Computed values

According to HSE, strontium gold nitride (Sr6AuN) (space group #12) has a formation energy per atom of -0.33 eV/atom.

At the r2SCAN+rVV10 level, AgAl3As2Te2 (space group P-4m2) (at 300 K) shows an a-axis lattice thermal conductivity of a single 100 nm grain of 2.9 W/(m K), a lattice thermal conductivity along the b axis within a single 100 nm grain of 2.9 W/(m K) and a κL along c in a single 100 nm grain of 0.61 W/(m K).

At the rVV10 level, W2O2I7Br (space group #1) shows a unit cell dimension a of 7.194 angstrom, a cell length b of 7.237 angstrom, a cell parameter along the c axis of 7.656 angstrom, a theoretical density of 6.135 g/cm^3 and a mean nearest-neighbour distance of 2.446 angstrom.

According to r2SCAN+rVV10, Li(O2)4 (space group R-3m) (remark: metallic, and in good metals electrons carry most of the heat) has a Pugh's ratio B/G of 1.65, a longitudinal sound velocity of 4.42 km s⁻¹, a transverse speed of sound of 2.56 km s⁻¹, a vm of 2.84 km s⁻¹, a Debye temperature TD of 374 K and an amorphous limit of the lattice thermal conductivity of 1.0 W/(m K).

At the r²SCAN level, gallium aluminum nitride (Ga3AlN4) (space group #8) shows an index of refraction for c-polarized light of 2.239, a refractive index nb (E ∥ b) of 2.241 and a n for E ∥ (θ = 61° from z, φ = 0° from x) of 2.274.

At the GGA-PBEsol level, Fe2PdAl2B2 (space group Cmmm) (-0.8% biaxial strain in the (001) plane) shows a unit cell dimension a of 2.853 angstrom, a cell length b of 17.76 angstrom, a cell parameter along the c axis of 2.834 angstrom, a theoretical density of 6.792 g/cm^3, a mean nearest-neighbour distance of 2.119 angstrom and a shortest Pd nearest-neighbour distance of 2.618 angstrom.

According to HSE, Zr on Si's site in amorphous HfSiO4 (remark: this method failed its lab check; a learned potential made the glass; the carrier often lies away from the defect) has a site-to-site standard deviation of the ε(0/-1) transition level relative to the valence band maximum of 0.24 eV.

At the r2SCAN+U+rVV10 level, rubidium lithium manganese bromide (Rb3LiMn2Br8) (space group #164) shows an ab-plane hole mass of 1.3 m_e and a hole effective mass along [001] of 12 m_e.

According to r²SCAN, vanadium iridium silicide (V2IrSi) (space group #71) has a net spin moment of 0.00 Bohr magnetons per atom.

At the r²SCAN level, NaLaSiO4 (space group Pnma) shows a closest Si–O contact distance of 1.62 angstrom, a closest Na–O contact distance of 2.37 angstrom and a closest La–O contact distance of 2.43 angstrom.

According to r²SCAN, calcium pernitride (CaN2) (space group #139) has an onset of interband transitions of 0.48 eV, a localised surface plasmon Q factor (−ε1/ε2) for 633 nm light of 0.97, a solar energy absorption of an opaque layer of 48 %, a T_lum (film thickness 10 nm) of 49 %, a spectral width of the hyperbolic regime of 0.51 eV and an average imaginary part of the interband relative permittivity (800–2500 nm) of 17.

At the r²SCAN level, praseodymium molybdenum oxide (Pr2Mo4O15) (space group #2) (remark: 4f levels left out) shows an E_hull of 10 meV/atom and a theoretical density of 4.59 g/cm^3.

According to r2SCAN+rVV10, potassium antimonide (KSb2) (space group #12) (at 300 K) has a κ-weighted median phonon group velocity for transport along the least conductive direction of 0.92 km s⁻¹ and a κ-weighted median phonon lifetime for transport along the least conductive direction of 8.0 ps.

At the HSE level, strontium tantalum oxide (Sr5Ta4O15) (space group #165) shows a formation energy per atom of -3.14 eV/atom.

According to GGA-PBEsol, CaPtNiGa2 intermetallic (space group #119) has an electronic density of states near the Fermi level (within about 0.2 eV) of 0.472 states/eV per atom, a modulus of rigidity (Hill average) of 35.57 GPa, an E_VRH of 95.12 GPa, an elastic tensor component C11 of 115.9 GPa, an elastic tensor component C12 of 77.86 GPa and an elastic tensor component C13 of 87.02 GPa.

According to PBE0, α-Mg3Bi2 (space group P-3m1) has a calculated minimum vertical gap between the valence and conduction bands of 0.79 eV.

At the r²SCAN level, TaCrPd6 intermetallic (space group #123) shows an incompressibility of 187 GPa.

At the HSE level, TaNb5As2P4 (space group #44) (-2% biaxial strain in the (001) plane) shows a calculated band gap Eg of 0.00 eV.

According to r2SCAN with spin–orbit coupling, hole carriers in Ti2TeSe6 (space group #12) (remark: The undoped crystal's own electrons and holes change the coefficient by 10 μV/K or more up to 10¹⁹ per cm³ at 300 K, up to 10²⁰ at 600 K and up to 10²⁰ at 900 K, and the second set's often at heavier doping and lower temperature too. Those values hang on the gap, and on giving electrons and holes the same relaxation time. r2SCAN usually makes a gap too narrow. HSE06 gives these bands a gap of 0.38 eV) has a peak thermoelectric power factor per relaxation time at room temperature of 3.5 ×10¹⁰ W/(m K² s), a peak thermoelectric power factor per relaxation time at 600 K of 10 ×10¹⁰ W/(m K² s) and a peak thermoelectric power factor per relaxation time at 900 K of 20 ×10¹⁰ W/(m K² s).

At the r2SCAN+rVV10 level, CoScVS4 (space group Imma) shows a volume per atom of 18.7 Å³ per atom.

At the PBEsol+DMFT level, L12 TiIr3 (space group Pm-3m) (at 8 GPa) shows a calculated band gap Eg of 0.00 eV.

At the GGA-PBEsol level, Mg3Hf3NiPd5 intermetallic (space group #35) (at 16 GPa) shows a minimum optical phonon frequency ω_min at the Γ point (imaginary modes negative) of 87.82 cm-1.

According to MACE-MPA-0 (machine-learned potential), CaAg2SiS4 (space group #23) has a modulus of rigidity (Hill average) of 12.27 GPa, an E_VRH of 33.77 GPa, a Γ-point frequency of the computational cell's topmost phonon branch of 478.0 cm-1, a Hill-averaged Poisson ratio of 0.376, a polycrystalline P-wave velocity of 3.924 km s⁻¹ and a polycrystalline transverse sound velocity of 1.747 km s⁻¹.

At the r2SCAN+rVV10 with HSE06 band edges level, the Mo(100)/MnF2(100) interface (remark: this method failed a lab check: a barrier's change between two metals on one substrate) shows an electron Schottky barrier of 2.70 eV and a hole Schottky barrier of 2.11 eV.

According to r2SCAN+rVV10, lead indium fluoride (PbIn2F4) (space group #139) has a calculated SOC-corrected minimum direct gap of 2.16 eV.

At the r²SCAN level, IrAsSe (space group #61) shows a mean Ir Bader volume of 18.2 Å3, a mean As Bader volume of 16.6 Å3 and a mean Se Bader volume of 19.5 Å3.

At the HSE06 with spin–orbit coupling level, hole carriers in germanium(II) fluoride (GeF2) (space group #62) shows a Seebeck coefficient at room temperature and a carrier concentration of 1e+18 cm⁻³ of 655 μV/K, a Seebeck coefficient at room temperature and a carrier concentration of 1e+19 cm⁻³ of 458 μV/K, a Seebeck coefficient at room temperature and a carrier concentration of 1e+20 cm⁻³ of 266 μV/K and a Seebeck coefficient at room temperature and a carrier concentration of 1e+21 cm⁻³ of 116 μV/K.

At the r²SCAN level, La6IrIn3 intermetallic (space group #58) shows a La 5d projected DOS at the Fermi level (states/eV per La atom) of 0.71, a La 4f projected DOS at the Fermi level (states/eV per La atom) of 0.10, an Ir 5d projected DOS at the Fermi level (states/eV per Ir atom) of 0.18, an In 5s projected DOS at the Fermi level (states/eV per In atom) of 0.017 and an In 5p projected DOS at the Fermi level (states/eV per In atom) of 0.55.

According to LDA, cesium lithium iron chloride (Cs2LiFeCl6) (space group #225) (remark: not the ground state) has a net spin moment of 0.50 Bohr magnetons per atom.

At the r2SCAN+rVV10 level, amorphous Si–Y–B–O (26.7 at.% Si, 6.2 at.% Y, 1.7 at.% B and 65.3 at.% O) (remark: a learned potential made the glass) shows a vibrational specific heat (harmonic, T = 500 K) of 0.841 kJ/(kg K) and a vibrational specific heat (harmonic, T = 600 K) of 0.893 kJ/(kg K).

At the r2SCAN+rVV10 level, sodium cerium selenide (Na5Ce3Se8) (space group #166) shows a formation energy per atom of -1.72 eV/atom.

According to r²SCAN, Cs2H6TeO6Cl2 (space group #14) has a Pugh's ratio B/G of 2.10, a longitudinal sound velocity of 2.95 km s⁻¹, a transverse speed of sound of 1.59 km s⁻¹, a vm of 1.78 km s⁻¹, a Debye temperature TD of 212 K and an amorphous limit of the lattice thermal conductivity of 0.55 W/(m K).